NbZrN₂ [Pmmn]
functional: r2SCAN
unit cell volume: 90.51 Å³
number of formula units Z: 2
volume per atom: 11.31 Å³

bcc Ag
functional: PBE
unit cell volume (2 atoms): 35.94 Å³
volume per atom: 17.97 Å³

alpha-PdTi
functional: PBEsol
unit cell volume (Z = 2): 60.27 Å³

BiZn₃I₃ [Pm]
functional: r2SCAN
unit cell volume (Z = 1): 249.6 Å³

NiRu₃ [Imm2]
functional: vdW-DF3-opt1
unit cell volume (Z = 2): 102.6 Å³

PdTiGe [F-43m]
functional: HSE06
unit cell volume: 205.6 Å³
number of atoms in the cell: 12

Zn₄CdTe₄S [I-4]
functional: r2SCAN
unit cell volume (20 atoms): 552.7 Å³
volume per atom: 27.64 Å³

Mg2In4AlZnSn4 [I222]
functional: PBEsol
unit cell volume (Z = 2): 583.8 Å³

AuLiTe [F-43m]
functional: r2SCAN
unit cell volume: 267.1 Å³
number of atoms in the cell: 12
volume per atom: 22.26 Å³

TaNaS₃ [R3c]
functional: SevenNet-0+D3(BJ) (machine-learned potential)
unit cell volume (hexagonal axes, 30 atoms): 633.6 Å³

LaGa3 [Pm-3m]
functional: PBEsol
unit cell volume (Z = 1): 84.89 Å³
volume per atom: 21.22 Å³

scheelite YLiF₄
functional: revPBE
unit cell volume: 307.4 Å³
number of atoms in the cell: 24

CaBi2 [Cmcm]
functional: optB86b-vdW
unit cell volume (Z = 4): 365.0 Å³

CuCoCaGe₂ [I-4m2]
functional: r2SCAN
unit cell volume (Z = 2): 168.8 Å³

Al₆NP₃As₂ [Pm]
functional: PBEsol
unit cell volume: 229.5 Å³
number of atoms in the cell: 12

ZnBi₂O₆ [P4₂/mnm]
functional: r2SCAN
unit cell volume (18 atoms): 230.4 Å³
volume per atom: 12.80 Å³

WV2C3 [Cm]
functional: PET-MAD-S 1.6 (machine-learned potential)
unit cell volume (Z = 2): 115.4 Å³

In₃ZrHf₂ [Cmmm]
functional: r2SCAN
unit cell volume: 258.5 Å³
number of atoms in the cell: 12

MnNb₄ [I4/m]
functional: r2SCAN+rVV10
unit cell volume (10 atoms): 164.0 Å³
volume per atom: 16.40 Å³

Fe₄Mg₇NaH₂₄ [P-43m]
functional: r2SCAN
unit cell volume (36 atoms): 265.3 Å³

SrAg2S2 [P-3m1]
functional: r2SCAN
unit cell volume: 111.5 Å³
number of atoms in the cell: 5

GaSnSe2 [P3m1]
functional: rev-vdW-DF2
unit cell volume: 226.7 Å³
number of atoms in the cell: 8

BiSbTeSe₂ [R3m]
functional: r2SCAN+rVV10
unit cell volume (hexagonal axes): 449.2 Å³
number of atoms in the cell: 15

WZr₂HfBr₁₂ [R-3m]
functional: LDA
unit cell volume (hexagonal axes, Z = 3): 1619 Å³

CuNi₂Hf₃ [P4/mmm]
functional: optB86b-vdW
unit cell volume: 95.83 Å³
number of formula units Z: 1

AgLaSrSTe₂ [Cmcm]
functional: r2SCAN+D3(BJ)-ATM
unit cell volume (24 atoms): 704.0 Å³
volume per atom: 29.33 Å³

TiHgNSb [P3m1]
functional: MACE-MPA-0 (machine-learned potential)
remark: doubtful: it relaxed to a cell whose proportions differ from the given one's by over 8%
unit cell volume (Z = 1): 106.2 Å³
volume per atom: 26.54 Å³

Hf₂PbBaO₆ [Pmm2]
functional: r2SCAN
unit cell volume: 143.1 Å³
number of formula units Z: 1

Pd₂₄CuEr₄Na₃O₃₂ [Imm2]
functional: PBEsol
unit cell volume (Z = 2): 1492 Å³

Ga₂InN₃ [Cm]
functional: MACE-MPA-0+D3(BJ) (machine-learned potential)
unit cell volume: 305.0 Å³
number of formula units Z: 4

NbRh2Cu [P4/mmm]
functional: SevenNet-0 (machine-learned potential)
unit cell volume (4 atoms): 58.70 Å³

TlBiS2 [R-3m]
functional: optB86b-vdW
unit cell volume (hexagonal axes): 323.2 Å³
number of atoms in the cell: 12